First-principles data

Compound & Space group & System & Functional & Remark & Result & experimental value \\
\hline
orthorhombic Na$_2$LuMoO$_4$(PO$_4$) & Ibca, #73 & molybdenum-site niobium (NbMo) & r2SCAN with HSE06 band edges & further charges may be stable & 300 K emission peak width (FWHM) for capture of a CBM electron by the 0 charge state 0.74 eV & - \\
Ba2PbAsP & P21/m & - & r2SCAN+rVV10 & - & average Bader volume per Ba atom 31.7 Å^3; average Bader volume per Pb atom 29.2 Å^3; average Bader volume per As atom 44.1 Å^3; average Bader volume per P atom 40.2 Å^3 & - \\
tetragonal ordered Ag$_3$In$_{0.2}$Ga$_{0.8}$ & P4/mmm, #123 & - & r2SCAN & - & L* 95; CIE 1976 a* coordinate -5; CIE b* 16; C* (CIELAB color) 17 & - \\
Na3Cu(CO3)(PO4) & P21/m & - & r2SCAN+U & - & G 16 GPa; modulus of elasticity 44 GPa & - \\
monoclinic Tl$_2$LaP$_2$S$_7$ & C2/m, #12 & - & r2SCAN+rVV10 & - & electron band mass 1.20 m_e & - \\
trigonal Li$_3$ScAs$_2$ & P$\bar{3}$m1, #164 & - & PBEsol & - & incompressibility 61 GPa & - \\
cubic Ta$_2$Rh$_6$B & Fm$\bar{3}$m, #225 & - & r2SCAN & - & free-carrier plasma energy without interband screening 3.27 eV; energy of the lowest-lying plasmon 11.13 eV; opaque-surface solar absorptance α$_{sol}$ 44 %; fraction of daylight transmitted by a 10-nm-thick film 12 %; mean imaginary dielectric constant ε₂ due to interband transitions at wavelengths of 800 to 2500 nm 34 & - \\
hexagonal Zn$_2$Sn$_3$O$_8$ & P6$_3$mc, #186 & at 300 K & r2SCAN & - & phonon thermal conductivity (κ$_{ph}$) 7.9 W/(m K); κ$_L$ (isotopically pure) 8.0 W/(m K); lattice thermal conductivity κ$_L$ for 100 nm grains 4.7 W/(m K); lattice thermal diffusivity 3.0 mm²/s; isochoric heat capacity Cv 2.63 MJ/(m³ K); heat-capacity-weighted anharmonic linewidth-to-frequency ratio in percent 1.6 & - \\
tetragonal ordered CaSe$_{0.5}$S$_{0.5}$ & P4/mmm, #123 & - & r2SCAN & - & energy spacing of the two uppermost valence bands 0.00 eV & - \\
I6NaTiTl2 & P1 & - & r2SCAN+U+rVV10 & - & E_above_hull 42 meV/atom; mass density 5.39 g cm⁻³; E$_{form}$ (SOC) -0.871 eV/atom & - \\
interface of AlAs$_{0.875}$Sb$_{0.125}$ with aluminum arsenide, strained to GaAs (001) & - & - & HSE06 with spin–orbit coupling & - & E$_c$(AlAs) - E$_c$(AlAs$_{0.875}$Sb$_{0.125}$) 0.046 eV; E$_v$(AlAs$_{0.875}$Sb$_{0.125}$) - E$_v$(AlAs) 0.301 eV; calculated E$_g$(AlAs$_{0.875}$Sb$_{0.125}$) 1.624 eV; calculated E$_g$(AlAs) 1.971 eV & - \\
triclinic C$_{12}$H$_{19}$Ga & P$\bar{1}$, #2 & - & r2SCAN+rVV10 shifted to the HSE06 gap & - & n(589 nm) at 36° from the b axis 1.62; refractive index at 589 nm for light polarized at 44° to a 1.80; refractive index at 17° from [001] at a wavelength of 589 nm 1.83 & - \\
tetragonal Co$_4$IrGa$_8$ & P4/mmm, #123 & - & r2SCAN & - & cell volume per atom 14 Å^3/atom & - \\
ScHfP2 & P4/mmm & - & PET-OMAD-S (machine-learned potential) & - & isotropic shear modulus μ (Hill approximation) 71.62 GPa; modulus of elasticity (Hill average) 181.2 GPa; stiffness matrix element C11 216.2 GPa; stiffness matrix element C12 134.4 GPa; stiffness matrix element C13 32.44 GPa; stiffness matrix element C33 327.5 GPa & - \\
cubic LuRu & Pm$\bar{3}$m, #221 & - & r2SCAN & - & electron-phonon resistivity at 300 K 7 μΩ·cm & - \\
orthorhombic Eu(SeO$_3$)Cl & Pnma, #62 & at 300 K & r2SCAN & - & median group speed of heat-carrying modes in the direction of poorest heat conduction 1.6 km s⁻¹; median phonon lifetime (heat-carrying modes, minimum-κ direction) 5.4 ps & - \\
CdInI3 & C2/m & - & r2SCAN+rVV10 & - & cell volume per atom 40 Å^3/atom & - \\
monoclinic C$_8$H$_6$CaO$_5$ & P2$_1$/c, #14 & - & r2SCAN+rVV10 shifted to the HSE06 gap & - & index of refraction at 589 nm almost perpendicular to the ab-plane 1.63; refractive index along the b axis at 589 nm 1.75; refractive index at 589 nm for light polarized at 8° to a 1.82 & - \\
tetragonal UNiSb$_2$ & P4/nmm, #129 & - & r2SCAN & - & ρ × λ (worst axis) 57.5 ×10⁻¹⁶ Ω m² & - \\
monoclinic Ca$_4$SiN$_4$ & P2$_1$/c, #14 & - & r2SCAN & - & E_above_hull 0.0 meV/atom; atomization energy per atom 4.83 eV/atom; mass density 3.04 g cm⁻³ & - \\
YHf2Sn & Cmcm & (110) surface, ending in Y over Hf & r2SCAN & - & work function 3.6 eV & - \\
rhombohedral VSnO$_2$ & R$\bar{3}$m, #166 & tin-site bismuth (Bi$_{\mathrm{Sn}}$), 1 in 7 & PBEsol & - & D(E) averaged from about 0.4 eV below to about 0.4 eV above E$_F$ 0.719 states/eV per atom; spin polarisation in the vicinity of the Fermi level 83.42 %; total magnetization of the cell 12.94 μ_B; largest on-site spin moment 1.530 μ_B & - \\
tetragonal La$_2$NiPt$_3$P$_4$ & P$\bar{4}$m2, #115 & - & HSE06 & - & calculated band gap 0.0 eV & - \\
monoclinic K$_2$AuI & P2$_1$/m, #11 & - & r2SCAN+rVV10 & - & EFG tensor eigenvalue V$_{zz}$ for I 4.29 ×10²¹ V/m²; η of the EFG at I 0.32; magnitude of e²qQ/h at the I site 71.4 MHz; highest nuclear quadrupole resonance frequency of iodine 21.0 MHz & - \\
orthorhombic K$_3$PtHS$_2$O$_6$Cl$_2$ & Cmc2$_1$, #36 & - & r2SCAN & - & E_above_hull 46 meV/atom; atomization energy per atom 4.02 eV/atom; mass density 3.26 g cm⁻³; E$_{form}$ (SOC) -1.610 eV/atom & - \\
2H-silicon & - & -1% uniaxial strain along [0001] & LDA & - & calculated minimum direct band gap 0.900 eV & unstrained Si (diamond, Fd-3m): smallest direct gap 3.4 eV (approximate) \\
orthorhombic Rb$_2$CdSn$_2$S$_4$ & Iba2, #45 & neutral cadmium vacancy defect (VCd) & r2SCAN & - & ΔM$_{tot}$ per vacancy 2 μ_B & - \\
orthorhombic Ag$_3$SbS$_4$ & Pmn2$_1$, #31 & - & HSE06 with spin–orbit coupling & - & undoped electrical conductivity over relaxation time at 900 K 0.0034 ×10¹⁸ per Ω m s & - \\
trigonal actinium oxide & P$\bar{3}$m1, #164 & -3% biaxial strain in the (0001) plane & OFR2 & - & calculated band gap 3.6 eV & - \\
orthorhombic HfZr$_2$CTe & Pnma, #62 & - & r2SCAN & - & cell volume per atom 20 Å^3/atom & - \\
hexagonal Tb$_3$Ni$_7$B$_2$ & P6$_3$/mmc, #194 & - & r2SCAN & - & average Bader volume per Tb atom 15.6 Å^3; average Bader volume per Ni atom 13.4 Å^3; average Bader volume per B atom 8.0 Å^3 & - \\
tetragonal Ba$_3$V$_2$O$_6$ & I4/mmm, #139 & - & HSE06 & - & net magnetization 0.4 μB/atom & - \\